DFT results

PET-OMAD-S (machine-learned potential) predicts that Sn₄AgZn₃Sc₄ (space group Imm2, no. 44) has a lowest ω_opt(Γ) (< 0 if imaginary) of -65.57 cm⁻¹. r2SCAN predicts that Sn₄Ag₄Y₃ (space group Immm, no. 71) has a Drude plasma energy ħΩ_p of 2.97 eV, an RMS Fermi velocity of 6.28 ×10⁵ m/s, a ρλ of 37.7 ×10⁻¹⁶ Ω m², a ħω_p,min of 2.15 eV, a maximum plasma frequency of 3.68 eV and a resistivity–mean free path product along the best axis of 27.0 ×10⁻¹⁶ Ω m².